DFT results

r²SCAN + spin-orbit coupling run on orthorhombic Hf₅NbMn₆ (Immm, No. 71) finished: magnetic anisotropy constant K = 5.81 MJ/m³, magnetocrystalline anisotropy (MCA) = 1.3 meV per magnetic atom, anisotropy field Ba = 18 T, magnetic hardness parameter √(K/(μ₀M_s²)) = 3.34, upper bound on (BH)_max = 130 kJ/m³, spin magnetization μ₀M = 0.81 T
r²SCAN + spin-orbit coupling run on MnGa2S4 (C2/c) finished: magnetic anisotropy constant K = 0.078 MJ/m³, magnetocrystalline anisotropy (MCA) = 0.071 meV per magnetic atom
r²SCAN + spin-orbit coupling run on NiRh3Pt4 (C2/m) finished: magnetic anisotropy constant K = 1.84 MJ/m³, magnetocrystalline anisotropy (MCA) = 1.3 meV per magnetic atom, anisotropy field Ba = 15 T, magnetic hardness parameter √(K/(μ₀M_s²)) = 5.08, upper bound on (BH)_max = 18 kJ/m³, spin magnetization μ₀M = 0.30 T
r²SCAN + spin-orbit coupling run on rhombohedral La₂FeRu₃ (R3̄m, No. 166) finished: magnetic anisotropy constant K = 0.44 MJ/m³, magnetocrystalline anisotropy (MCA) = 0.31 meV per magnetic atom, spin magnetization μ₀M = 0.40 T
r²SCAN + spin-orbit coupling run on tetragonal La₂Co₃RuAs₄ (P4̄m2, No. 115) finished: magnetic anisotropy constant K = -0.22 MJ/m³, magnetocrystalline anisotropy (MCA) = -0.23 meV per magnetic atom
r²SCAN + spin-orbit coupling run on tetragonal YFeNiGe₂ (I4̄m2, No. 119) finished: magnetic anisotropy constant K = -0.71 MJ/m³, magnetocrystalline anisotropy (MCA) = -0.36 meV per magnetic atom
r²SCAN + spin-orbit coupling run on monoclinic Rh₅Pd₂Pt₅ (C2/m, No. 12) finished: magnetic anisotropy constant K = 3.35 MJ/m³, magnetocrystalline anisotropy (MCA) = 0.74 meV per magnetic atom, anisotropy field Ba = 19 T, magnetic hardness parameter √(K/(μ₀M_s²)) = 4.54, upper bound on (BH)_max = 41 kJ/m³, spin magnetization μ₀M = 0.45 T
r²SCAN + spin-orbit coupling run on tetragonal SrFe₂C₂ (I4/mmm, No. 139) finished: magnetic anisotropy constant K = 0.50 MJ/m³, magnetocrystalline anisotropy (MCA) = 0.10 meV per magnetic atom
r²SCAN + spin-orbit coupling run on monoclinic Co₈Ni₃ (C2/m, No. 12) finished: magnetic anisotropy constant K = 0.40 MJ/m³, magnetic hardness parameter √(K/(μ₀M_s²)) = 0.43, upper bound on (BH)_max = 510 kJ/m³, spin magnetization μ₀M = 1.66 T
r²SCAN + spin-orbit coupling run on monoclinic Ca₂RhRuO₆ (P2₁/c, No. 14) finished: magnetic anisotropy constant K = 0.16 MJ/m³, magnetocrystalline anisotropy (MCA) = 0.11 meV per magnetic atom, anisotropy field Ba = 1.3 T, magnetic hardness parameter √(K/(μ₀M_s²)) = 1.43, upper bound on (BH)_max = 19 kJ/m³, spin magnetization μ₀M = 0.31 T
r²SCAN + spin-orbit coupling run on CuMnSe2 (P-42m) finished: magnetic anisotropy constant K = 0.41 MJ/m³, magnetocrystalline anisotropy (MCA) = 0.23 meV per magnetic atom, anisotropy field Ba = 2.0 T, magnetic hardness parameter √(K/(μ₀M_s²)) = 1.39, upper bound on (BH)_max = 54 kJ/m³, spin magnetization μ₀M = 0.52 T
r²SCAN + spin-orbit coupling run on Fe4Pt5Au (P4/mmm) finished: magnetic anisotropy constant K = 6.48 MJ/m³, magnetocrystalline anisotropy (MCA) = 1.5 meV per magnetic atom, anisotropy field Ba = 14 T, magnetic hardness parameter √(K/(μ₀M_s²)) = 2.43, upper bound on (BH)_max = 274 kJ/m³, spin magnetization μ₀M = 1.17 T
r²SCAN + spin-orbit coupling run on cubic K₃FeF₆ (Fm3̄m, No. 225) finished: magnetic anisotropy constant K = -0.041 MJ/m³, magnetocrystalline anisotropy (MCA) = -0.044 meV per magnetic atom
r²SCAN + spin-orbit coupling run on orthorhombic ZnMn₃F₈ (C222, No. 21) finished: magnetic anisotropy constant K = 0.17 MJ/m³, magnetocrystalline anisotropy (MCA) = 0.063 meV per magnetic atom, anisotropy field Ba = 1.3 T, magnetic hardness parameter √(K/(μ₀M_s²)) = 1.40, upper bound on (BH)_max = 22 kJ/m³, spin magnetization μ₀M = 0.33 T
r²SCAN + spin-orbit coupling run on Nb2FeAu (P4/mmm) finished: magnetic anisotropy constant K = 0.84 MJ/m³, magnetocrystalline anisotropy (MCA) = 0.34 meV per magnetic atom
r²SCAN + spin-orbit coupling run on CaCu5-type LaCo₅ finished: magnetic anisotropy constant K = 6.84 MJ/m³, magnetocrystalline anisotropy (MCA) = 0.75 meV per magnetic atom, anisotropy field Ba = 16 T, magnetic hardness parameter √(K/(μ₀M_s²)) = 2.78, upper bound on (BH)_max = 222 kJ/m³, spin magnetization μ₀M = 1.06 T; vs experiment: magnetic anisotropy constant 6.3 MJ/m³ (298 K), saturation magnetisation 0.91 T (CaCu5 type, 298 K)
r²SCAN + spin-orbit coupling run on Pd6PtAu (C2/m) finished: magnetic anisotropy constant K = 2.14 MJ/m³, magnetic hardness parameter √(K/(μ₀M_s²)) = 6.54, upper bound on (BH)_max = 13 kJ/m³, spin magnetization μ₀M = 0.25 T
r²SCAN + spin-orbit coupling run on orthorhombic V₂Rh₃Pd₃ (Pmmm, No. 47) finished: magnetic anisotropy constant K = 0.15 MJ/m³, magnetocrystalline anisotropy (MCA) = 0.034 meV per magnetic atom
r²SCAN + spin-orbit coupling run on orthorhombic Fe₂CoSn₃ (Cmmm, No. 65) finished: magnetic anisotropy constant K = 0.71 MJ/m³, magnetocrystalline anisotropy (MCA) = 0.16 meV per magnetic atom, anisotropy field Ba = 2.5 T, magnetic hardness parameter √(K/(μ₀M_s²)) = 1.33, upper bound on (BH)_max = 101 kJ/m³, spin magnetization μ₀M = 0.71 T
r²SCAN + spin-orbit coupling run on monoclinic Mn₂SnF₈ (C2/m, No. 12) finished: magnetic anisotropy constant K = 0.080 MJ/m³, magnetocrystalline anisotropy (MCA) = 0.035 meV per magnetic atom
r²SCAN + spin-orbit coupling run on tetragonal Fe₂PdAl₃ (P4/mmm, No. 123) finished: magnetic anisotropy constant K = 1.41 MJ/m³, magnetocrystalline anisotropy (MCA) = 0.34 meV per magnetic atom
r²SCAN + spin-orbit coupling run on monoclinic MnInBrCl₂ (P2₁/m, No. 11) finished: magnetic anisotropy constant K = 0.10 MJ/m³, magnetocrystalline anisotropy (MCA) = 0.089 meV per magnetic atom
r²SCAN + spin-orbit coupling run on orthorhombic FeAsSe (Pmn2₁, No. 31) finished: magnetic anisotropy constant K = 0.22 MJ/m³, magnetocrystalline anisotropy (MCA) = 0.066 meV per magnetic atom
r²SCAN + spin-orbit coupling run on orthorhombic FeRhAu (Cmcm, No. 63) finished: magnetic anisotropy constant K = 1.06 MJ/m³, magnetocrystalline anisotropy (MCA) = 0.29 meV per magnetic atom, anisotropy field Ba = 2.5 T, magnetic hardness parameter √(K/(μ₀M_s²)) = 1.06, upper bound on (BH)_max = 236 kJ/m³, spin magnetization μ₀M = 1.09 T